DFT results

D019 WCo3 (space group P63/mmc) was studied in r²SCAN+rVV10, where its unit cell volume (Z = 2) equals 89.97 Å³.

Within r²SCAN+rVV10, Li<sub>2</sub>PbSnTe<sub>3</sub> (space group R-3m, #166) is found to have a cell volume (hexagonal axes, 42 atoms) of 1205 Å³.

Within r²SCAN, CsKGeF<sub>6</sub> (space group P312, #149) is found to have a cell volume V of 190.2 Å³ and a number of atoms in the cell of 9.

Within rVV10, Ta<sub>2</sub>CSeS (space group Cm, #8) is found to have a cell volume of 170.7 Å³ and a number of atoms in the cell of 10.

copper(II) aluminate (space group P-42m, #111) was studied in GGA-PBEsol, where its conventional cell volume equals 81.64 Å³ and its number of formula units Z equals 1.

rock-salt indium(III) nitride was studied in vdW-DF2, where its unit cell volume equals 116.7 Å³ and its number of formula units Z equals 4.

Within GGA-PBEsol, PbSi<sub>5</sub>C<sub>6</sub> (space group Cm, #8) is found to have a unit cell volume of 273.9 Å³ and a number of atoms in the cell of 24.

silver(I) bromide (space group P4<sub>2</sub>/mnm, #136) was studied in BLYP, where its unit cell volume (8 atoms) equals 285.0 Å³.